DFT results

According to HSE06 + spin-orbit coupling, the interface of ZnSTe (Te fraction 0.9375) with InPSb (Sb fraction 0.125), coherently strained to (110)-oriented CdS0.5625Se0.4375 has a VBO (first layer relative to the second layer) of 0.082 eV, a computed bandgap of the first layer of 1.954 eV and a computed bandgap of the second layer of 0.897 eV.

At the HSE06 + spin-orbit coupling level, the interface of SiGe (Ge fraction 0.90625) with GaAs0.125P0.625Sb0.25, coherently strained to (110)-oriented Si0.09375Ge0.90625 shows a VBO (first layer relative to the second layer) of 0.434 eV, a computed bandgap of the first layer of 0.811 eV and a computed bandgap of the second layer of 1.556 eV.

At the a dielectric-dependent hybrid + spin-orbit coupling level, the interface of AgSbO3 with K0.5Ag0.5TaO3, coherently strained to (001)-oriented AgSbO3 shows a VBO (first layer relative to the second layer) of 0.373 eV, a computed bandgap of the first layer of 1.001 eV and a computed bandgap of the second layer of 3.486 eV.

At the a dielectric-dependent hybrid + spin-orbit coupling level, β-AlGaO3/β-Al0.25Ga1.75O3 on β-Ga2O3(010) (remark: this method failed a lab check: barrier for holes) shows a VBO (first layer relative to the second layer) of -0.052 eV.

According to a dielectric-dependent hybrid + spin-orbit coupling, Sr0.5Pb0.5HfO3/LaScO3 on LaScO3(001) has a VBO (first layer relative to the second layer) of 0.801 eV, a computed bandgap of the first layer of 4.179 eV and a computed bandgap of the second layer of 6.168 eV.

At the HSE06 + spin-orbit coupling level, Zn0.9375Mg0.0625S/GaP0.9375Sb0.0625 on Zn0.9375Mg0.0625S(110) shows a VBO (first layer relative to the second layer) of -1.507 eV, a computed bandgap of the first layer of 3.427 eV and a computed bandgap of the second layer of 1.696 eV.

At the a dielectric-dependent hybrid + spin-orbit coupling level, the interface of β-(Al0.75Ga0.25)2O3 with β-(Al0.625Ga0.375)2O3, coherently strained to (010)-oriented β-(Al0.75Ga0.25)2O3 (remark: this method failed a lab check: barrier for holes) shows a VBO (first layer relative to the second layer) of -0.069 eV.

At the a dielectric-dependent hybrid + spin-orbit coupling level, the interface of BaTiO3 with BaZr0.5Ti0.5O3, coherently strained to (001)-oriented BaTiO3 shows a VBO (first layer relative to the second layer) of 0.442 eV, a computed bandgap of the first layer of 3.187 eV and a computed bandgap of the second layer of 4.117 eV.

At the HSE06 + spin-orbit coupling level, the interface of MgZnO (Mg fraction 0.1875) with ZnO, coherently strained to (10−10)-oriented GaN (remark: this method failed a lab check: barrier for holes) shows a VBO (first layer relative to the second layer) of -0.139 eV.

At the a dielectric-dependent hybrid + spin-orbit coupling level, the interface of β-Al0.75In0.25GaO3 with β-Ga2O3, coherently strained to (010)-oriented β-Al0.75In0.25GaO3 (remark: this method failed a lab check: barrier for holes) shows a VBO (first layer relative to the second layer) of 0.020 eV.

At the a dielectric-dependent hybrid + spin-orbit coupling level, the interface of PbTiO3 with KNbO3, coherently strained to (001)-oriented PbTiO3 shows a VBO (first layer relative to the second layer) of 1.025 eV, a computed bandgap of the first layer of 2.467 eV and a computed bandgap of the second layer of 2.958 eV.

At the a dielectric-dependent hybrid + spin-orbit coupling level, the interface of Ba0.5Sr0.5HfO3 with Ba0.5Pb0.5Zr0.5Sn0.5O3, coherently strained to (001)-oriented Ba0.5Sr0.5HfO3 shows a VBO (first layer relative to the second layer) of -0.646 eV, a computed bandgap of the first layer of 6.000 eV and a computed bandgap of the second layer of 4.584 eV.